DFT results

Within rSCAN, Sr3Mg2Ag2Bi4 (space group P-3m1) is found to have a unit cell volume (11 atoms) of 345.2 Å³.

La2Y3Ga4 (space group P2_1/c, monoclinic) was studied in r²SCAN, where its unit cell volume equals 481.9 Å³ and its number of atoms in the cell equals 18.

Within WC, BeO (space group Fm-3m) is found to have a unit cell volume (Z = 4) of 48.22 Å³.

MgLu3O (space group Pm-3m) was studied in MACE-MPA-0 (machine-learned potential), where its unit cell volume equals 107.5 Å³ and its number of atoms in the cell equals 5.